Simulation summary

Crystal, Symmetry, Case, Method, Remark, Result
HfVCoSi2, "I-4m2, No. 119", -, r2SCAN, doubtful: it relaxed to a cell whose proportions differ from the given one's by over 8%, density of states within about 0.2 eV of the Fermi energy 0.743 states/eV per atom; spin polarization P close to the Fermi level -0.21 %; max. atomic spin moment ms 2.492 Bohr magnetons; element-resolved orbital moment for the most magnetic element -0.057 Bohr magnetons
Bi4MnS7, "C2/m, No. 12", -, r2SCAN+rVV10, -, ΔE_hull 5 meV atom⁻¹; cohesive energy 3.49 eV per atom; mass per unit volume 6.38 g/cc; ΔEf with SOC -0.451 eV per atom
AgTiTeO6, "C2/c, No. 15", -, r2SCAN, -, bulk modulus divided by modulus of rigidity 2.22; longitudinal sound velocity vL 5.18 km s⁻¹; vt 2.75 km s⁻¹; Debye velocity 3.07 km s⁻¹; TD 395 K; minimum phonon thermal conductivity 1.1 W/mK
CuZn(110) on Ta2C(01−12) (anti-CdI2 structure), -, -, r2SCAN+rVV10, -, W_sep 3.50 J m-2; work of adhesion Wad (at most 2γ_metal) 3.23 J m-2; wetting angle 0 degrees; interface spacing 1.82 angstrom
Ba2CuS3, "Pnma, No. 62", (0 1 1) slab, r2SCAN, -, surface energy per unit area 0.51 J m-2
C18H8B2N4O4, "P-1, No. 2", -, r2SCAN+rVV10, -, electron effective mass mn* (density of states) 4.2 m_0; effective conduction band density of states (300 K) 2.1e+20 cm^-3; energy distance from the lowest conduction band to the next 2.78 eV; hole mass 1.2 m_0; mdh* 3.4 m_0; hole effective density of states (Nv) at 300 K 1.6e+20 cm^-3
Hg2Pt3SnS6, "P-3m1, No. 164", -, r2SCAN, -, DOS at EF with SOC 0.12 per eV per atom
SrCa5S6, "C2/m, No. 12", "point defect Sb_S (site 1 of 2), 1 in 18", PBEsol, -, substitutional energy 4.32 eV